First-principles data

1L WS₂ on an As (0001) electrode
functional: r2SCAN+rVV10 with HSE06 band edges
remark: this method failed a lab check: a barrier's change between two contacts, against spectra
electron barrier: 0.614 eV
hole barrier: 1.45 eV

SrGe2F6 in C2/c
functional: DFT-r2SCAN
bulk over shear modulus: 1.70
longitudinal sound speed: 2.99 km/s
transverse sound speed: 1.72 km/s
mean sound speed: 1.90 km/s
Debye temperature: 213 K
minimum lattice thermal conductivity: 0.50 W/(m K)

Sr₂FeMoO₆ (strontium iron molybdate) in No. 14
functional: r2SCAN+U shifted to the HSE06 gap
refractive index at 589 nm (perpendicular to the ab plane): 1.36
refractive index at 589 nm (along a): 1.95
refractive index at 589 nm (along b): 1.98

V2Ru in I4/mmm
functional: DFT-r2SCAN
mean interband ε2 from 800 to 2500 nm: 34

Mn₂Fe₂NiIrAl₂ in No. 115
functional: r2SCAN+SOC
magnetic anisotropy constant: 2.43 MJ/m³
magnetic anisotropy energy: 0.30 meV per magnetic atom

Nb9VO25 in I-4
functional: r2SCAN+rVV10
volume: 13.5 Å³ per atom

CuGaF₆ in No. 148
functional: DFT-r2SCAN
gap slope with pressure: 29.3 meV/GPa
calculated gap slope with log volume: -1.39 eV
calculated least direct gap slope with log volume: -1.35 eV
log moment slope with log volume: -0.08
hydrostatic bulk modulus: 47.4 GPa

PbSb2O6-type calcium metaantimonate in No. 162, Li atom occupying a Ca lattice site (LiCa), in the growth that favours it most
functional: r2SCAN with HSE06 band edges
formation energy with Fermi level at valence band top (charge +3): 2.02 eV
formation energy with Fermi level at valence band top (charge +1): 2.93 eV
formation energy with Fermi level at valence band top (charge 0): 2.61 eV
formation energy with Fermi level at valence band top (charge -1): 3.99 eV

Sc8CoNi2 in C2/m, (001) surface, ending in half a plane of Sc over Sc and Co
functional: DFT-r2SCAN
work function: 2.89 eV

WS2 in P63/mmc, P migration by the interstitial mechanism, bulk 2H, charge -1
functional: DFT-HSE06
migration barrier (within the (0 0 1) plane): 2.37 eV

HfNb₂WO₁₀ in No. 75, at 10 GPa
functional: DFT-r2SCAN
median energy of the optical transitions: 7.363 eV

SiSe₂ (silicon diselenide) in No. 14, Si self-interstitial (Siᵢ)
functional: DFT-HSE06
transition level above valence band (+2/+1): 0.86 eV
transition level below conduction band (+2/+1): 2.23 eV
transition level above valence band (+1/0): 0.90 eV
transition level below conduction band (+1/0): 2.18 eV
transition level above valence band (0/-1): 2.49 eV
transition level below conduction band (0/-1): 0.59 eV

Ca₃CrN₃ in No. 176
functional: DFT-r2SCAN
formation energy: -1.06 eV per atom

InAlTe₃ in No. 9
functional: r2SCAN+rVV10
bulk modulus: 26 GPa

BiNi₂AlO₆ in No. 146
functional: r2SCAN+U+rVV10
largest atomic moment: 1.67 μB
magnetisation: 0.00 T
lead of parallel spins over the best other order: -17 meV per magnetic atom

YPtGa in No. 62
functional: DFT-r2SCAN
electrons per atom (filled shells, Y 4d): 2.0
band centre from the Fermi level (filled shells, Y 4d): -2.77 eV
electrons per atom (filled shells, Pt 5d): 8.9
band centre from the Fermi level (filled shells, Pt 5d): -3.64 eV
electrons per atom (filled shells, Ga 4s): 1.2
band centre from the Fermi level (filled shells, Ga 4s): -6.80 eV

HfZr₂As₃ in No. 71
functional: DFT-r2SCAN
permittivity at 633 nm (ε1): 1.8
permittivity at 633 nm (ε2): 9.5

monoclinic nickel diphosphide
functional: DFT-r2SCAN
rms displacement along one axis at 298 K (Ni): 0.073 Å
rms displacement along one axis at 298 K (P): 0.069 Å

YOs₂Si₂ in No. 139
functional: DFT-r2SCAN
states at Fermi level with spin-orbit coupling: 0.53 per eV per atom
cohesive energy with spin-orbit coupling: 6.56 eV/atom

La₃Zn₂₂ in No. 141
functional: DFT-r2SCAN
mean Bader charge (La): 1.40 e
mean Bader charge (Zn): -0.19 e

Ru₇Si₈ in No. 221
functional: DFT-r2SCAN
net magnetic moment: 0.00 μB per atom

CsTlSnCl₄ in No. 107
functional: r2SCAN+rVV10
field gradient Vzz (Cs): -3.35 ×10²¹ V/m²
field gradient's asymmetry (Cs): 0.00
quadrupole coupling size (Cs): 0.278 MHz
highest NQR line (Cs): 0.060 MHz
field gradient Vzz (Tl): -20.7 ×10²¹ V/m²
field gradient's asymmetry (Tl): 0.00

SrₓMg₁₋ₓO (x = 0.8) on top of 4H-SiC
functional: r2SCAN with hybrid band edges
remark: a learned potential made the glass
hole barrier: 1.62 eV

Sr2SiS4 in P21/m, (011) surface, ending in SrS over S
functional: DFT-r2SCAN
surface energy: 0.33 J/m²

SrLaPd10 in Pmmm
functional: DFT-r2SCAN
width of hyperbolic range: 0.00 eV
mean interband ε2 from 800 to 2500 nm: 34

α-cristobalite silicon dioxide in No. 92, holes
functional: r2SCAN+SOC
Seebeck coefficient at 600 K (doping 1e+18 per cm³): 764 μV/K
Seebeck coefficient at 600 K (doping 1e+19 per cm³): 566 μV/K
Seebeck coefficient at 600 K (doping 1e+20 per cm³): 372 μV/K
Seebeck coefficient at 600 K (doping 1e+21 per cm³): 206 μV/K

MnB in Cmcm
functional: DFT-r2SCAN
bulk modulus: 254 GPa

HoAs in Fm-3m
functional: r2SCAN+SOC
remark: The undoped crystal's own electrons and holes change the coefficient by 10 μV/K or more up to 10²⁰ per cm³ at 300 K, up to 10²¹ at 600 K and up to 10²¹ at 900 K, and the second set's often at heavier doping and lower temperature too. Those values, of which some even have their sign reversed, hang on the overlap, and on giving electrons and holes the same relaxation time. r2SCAN can close a real gap. In the DFT code and without spin-orbit coupling, HSE06 gives these bands no gap
undoped Seebeck coefficient (300 K): -7 μV/K
undoped Seebeck coefficient (600 K): -14 μV/K
undoped Seebeck coefficient (900 K): -19 μV/K

Hf₂(PO₄)₂(SO₄) in No. 7
functional: r2SCAN+rVV10
volume: 14.2 Å³ per atom

CaPd₂GaSi in No. 129
functional: DFT-r2SCAN
field gradient Vzz (Ca): 1.16 ×10²¹ V/m²
field gradient's asymmetry (Ca): 0.00
quadrupole coupling size (Ca): 1.14 MHz
highest NQR line (Ca): 0.245 MHz
field gradient Vzz (Ga): -3.40 ×10²¹ V/m²
field gradient's asymmetry (Ga): 0.00

ThGa₂ in No. 141
functional: HSE06+SOC
undoped Seebeck coefficient (a, 300 K): -6 μV/K
undoped Seebeck coefficient (a, 600 K): -11 μV/K
undoped Seebeck coefficient (a, 900 K): -4 μV/K
undoped Seebeck coefficient (c, 300 K): 17 μV/K
undoped Seebeck coefficient (c, 600 K): 17 μV/K
undoped Seebeck coefficient (c, 900 K): 21 μV/K

BaMnCoP₂, (100) film, about 8 Å thick, with Cu for the outermost Mn
functional: DFT-PBEsol
work function: 3.76 eV